DFT results

| Formula | Space group | Method | Result |
|---|---|---|---|
| lithium palladium rhodium fluoride (LiPdRhF6) | P-31c, no. 163 | r²SCAN | 4d orbital population per Pd atom (occupied states) 8.3; occupied Pd 4d band centre relative to the VBM -1.94 eV; 4d orbital population per Rh atom (occupied states) 7.1; occupied Rh 4d band centre relative to the VBM -1.93 eV; 2p orbital population per F atom (occupied states) 5.6; occupied F 2p band centre relative to the VBM -4.52 eV |
| neodymium gold germanide (NdAuGe) | P63mc, no. 186 | r²SCAN | 5d orbital population per Nd atom (occupied states) 2.1; DOS-weighted average of E − EF over occupied Nd 5d states -2.97 eV; 5d orbital population per Au atom (occupied states) 9.5; DOS-weighted average of E − EF over occupied Au 5d states -5.45 eV; 4s orbital population per Ge atom (occupied states) 1.4; DOS-weighted average of E − EF over occupied Ge 4s states -9.01 eV |